Simulation summary

FeCo4Sc5 (space group P4/mmm); PBEsol; formation energy: -0.30 eV per atom